Crystal	Symmetry	Theory	Remark	Result
rhombohedral TlBe2CrF8	R-3, No. 148	r2SCAN with spin–orbit coupling	-	magnetic anisotropy constant -0.028 MJ/m³; magnetic anisotropy energy -0.028 meV per magnetic atom; spin magnetisation 0.22 T
monoclinic LaAg3P2S8	C2/c, No. 15	r²SCAN	-	mean on site force constant (Ag) 41 N/m; mean on site force constant (La) 119 N/m; mean on site force constant (P) 357 N/m; mean on site force constant (S) 144 N/m
hexagonal magnesium(0001) on rhombohedral RbDyS2(0001), coincidence cell 2	-	r2SCAN+rVV10	-	shortest distance across 3.96 Å; interface dipole 2.01 eV
orthorhombic Rb2InP	Amm2, No. 38	r2SCAN+rVV10	-	mean Bader basin volume (Rb) 32.4 Å³; mean Bader basin volume (In) 41.1 Å³; mean Bader basin volume (P) 42.1 Å³
Sc6Rh2Al	Immm	r²SCAN	-	elastic constant (C11) 118 GPa; elastic constant (C12) 62.6 GPa; elastic constant (C13) 58.6 GPa; elastic constant (C22) 131 GPa; elastic constant (C23) 61.5 GPa; elastic constant (C33) 137 GPa
tetragonal TlPb2Br5	I4/mcm, No. 140	r2SCAN+rVV10	-	electron density of states mass 1.7 m_e; effective density of conduction states at 300 K 5.4e+19 per cm³; distance to the next conduction band 0.03 eV; hole mass 1.2 m_e; hole density of states mass 3.6 m_e; effective density of valence states at 300 K 1.7e+20 per cm³
orthorhombic AgAlO2	Pna21, No. 33	r2SCAN with spin–orbit coupling	The undoped crystal's own electrons and holes change the coefficient by 10 μV/K or more up to 10¹⁸ per cm³ at 900 K, and the second set's often at heavier doping and lower temperature too. Those values hang on the gap, and on giving electrons and holes the same relaxation time. r2SCAN usually makes a gap too narrow. HSE06 gives these bands a gap of 2.35 eV	undoped Seebeck coefficient (900 K) -645 μV/K
monoclinic SrZr(AsO4)2	C2/m, No. 12	r²SCAN	-	energy above hull 14 meV/atom; cohesive energy 5.37 eV/atom; density 4.22 g/cm³